First-principles data

Sn3Ge2Si3 (space group P3m1), at 1.5 GPa / OFR2 / N(E) within ~0.2 eV of E_F: 0.163 states/eV per atom
SnSi3GeO9 (space group C2) / GGA-PBEsol (remark: doubtful) / harmonic average of the effective mass of holes over crystal directions: 4.013 m_e
K2Hg(SO4)2 (space group R-3m) / r²SCAN / crystallographic density D_x: 4.56 g/cm^3
pyrite-type PtAs2, electrons as charge carriers / HSE06 + SOC / maximum power factor per unit relaxation time (PF/τ) for Seebeck magnitudes ≥ 100 μV/K at 300 K: 5.5 ×10¹⁰ W/(m K² s) / maximum power factor per unit relaxation time (PF/τ) for Seebeck magnitudes ≥ 100 μV/K at 600 K: 24 ×10¹⁰ W/(m K² s)
PdGeF6 (space group P-31c), at T = 300 K / r²SCAN / lattice thermal conductivity (κ_l) along [100]: 5.9 W/(m·K) / κ_L,b: 5.9 W/(m·K) / κ_ph ∥ c: 7.3 W/(m·K)
CuMg2V2O8 (space group P21/c) / r²SCAN and HSE06 / strongest infrared line wavenumber: 652 cm⁻¹ / integrated intensity of the strongest infrared absorption band: 2016 km/mol / ΣI_IR: 10447 km/mol / highest infrared-active longitudinal optical mode frequency: 982 cm⁻¹
YScO3 (space group Ibca), (101) surface, ending in YO2 over O, from the bulk band edges / HSE06 / VBM depth below vacuum: 6.1 eV
InMo3Te3 (space group P63/m) / r²SCAN+rVV10 / average phonon frequency of the In atoms: 39 cm⁻¹ / average phonon frequency of the Mo atoms: 209 cm⁻¹ / average phonon frequency of the Te atoms: 107 cm⁻¹
AlBSb2 (space group R3m) / GGA-PBEsol / mean atomic volume: 23 Å³ per atom
Y3PdGa3 (space group C2/m) / r²SCAN / bulk resistivity times mean free path along the axis where the product is largest: 59.4 ×10⁻¹⁶ Ω m²
MnPdS2 (space group R-3m) / MACE-MPA-0 (machine-learned potential) / bulk modulus B: 83 GPa
P63/mmc Ti2GaC(0001) on P4/nmm BiOI(001) / r²SCAN+rVV10 (remark: this method failed a lab check: work of separation) / interface separation energy: 1.17 J m⁻²
PbIn2Cl4 (space group Pbam) / r²SCAN+rVV10 / mean atomic volume: 31 Å³ per atom
C6H8N2O (space group P21/c) / r²SCAN+rVV10 / electric field gradient (EFG) V_zz at oxygen nuclei: 15.8 ×10²¹ V/m² / O-site field-gradient asymmetry parameter: 1 / magnitude of e²qQ/h at the O site: 9.77 MHz / highest pure quadrupole resonance frequency of oxygen: 2.59 MHz
CaAuIn5 (space group P4/mmm) / r²SCAN / DOS at E_F: 0.41 per eV per atom
rhombohedral perovskite CsGeBr3 / HSE06+D3 / calculated bandgap energy: 1.4 eV
LiNbRhIn (space group F-43m) / GGA-PBEsol / wavenumber of the lowest-lying optical phonon at the Brillouin zone centre (negative if imaginary): 181.4 cm⁻¹ / birefringence (n_e − n_o): 0.000
Ba2SnBiSb (space group Pmmn) / r²SCAN+rVV10 / n(Bi 6s) per atom summed over filled states: 1.9 / mean energy of the filled bismuth 6s states measured from the Fermi level: -10.88 eV / n(Bi 6p) per atom summed over filled states: 3.6 / mean energy of the filled bismuth 6p states measured from the Fermi level: -2.39 eV / n(Sb 5s) per atom summed over filled states: 1.8 / mean energy of the filled antimony 5s states measured from the Fermi level: -8.87 eV
Ni5P6TeO24 (space group R3) / r²SCAN+U / electric field gradient (EFG) V_zz at tellurium nuclei: -0.40 ×10²¹ V/m² / Te-site field-gradient asymmetry parameter: 0.00
CoBr2·4H2O (space group P21/c) / r²SCAN+U+rVV10 / n(Br 4p) per atom summed over filled states: 5.6 / bromine 4p band centre (filled states only, valence band top at zero): -1.05 eV
gamma-CuI (space group F-43m) / PET-OMAD-S (machine-learned potential) / Voigt–Reuss–Hill shear modulus: 15.21 GPa / E_VRH: 41.33 GPa / elastic stiffness constant C11: 60.06 GPa / elastic stiffness constant C12: 43.18 GPa / elastic stiffness constant C44: 22.54 GPa / ν (Hill average): 0.359 [measured: C11 = 45.1 GPa (sphalerite), C12 = 30.7 GPa (sphalerite), C44 = 18.2 GPa (sphalerite)]
RbP15 (space group P-1) / r²SCAN+rVV10 / formation energy relative to the convex hull: 0.0 meV/atom / cohesive energy per atom: 3.50 eV/atom / crystallographic density D_x: 2.41 g/cm^3
RbCe2Br6 (space group C2/c) / r²SCAN+U / formation energy: -2.1 eV/atom
Sr8Au2In (space group C2/m) / r²SCAN / n(Au 5d) per atom summed over filled states: 9.9 / mean energy of the filled gold 5d states measured from the Fermi level: -4.67 eV / n(In 5s) per atom summed over filled states: 1.7 / mean energy of the filled indium 5s states measured from the Fermi level: -4.91 eV / n(In 5p) per atom summed over filled states: 3.7 / mean energy of the filled indium 5p states measured from the Fermi level: -0.92 eV